First-principles data

1. Y$_{5}$RuGa [C2]: DFT-r2SCAN rms Fermi velocity 1.16 10⁵ m/s
2. Th$_{2}$Al$_{2}$C$_{3}$ [C2/m]: DFT-r2SCAN rms Fermi velocity 3.01 10⁵ m/s
3. Nb$_{4}$NiSi [P4/mcc]: DFT-r2SCAN rms Fermi velocity 2.20 10⁵ m/s
4. LuNiIrB2 [I-4m2]: DFT-r2SCAN rms Fermi velocity 6.54 10⁵ m/s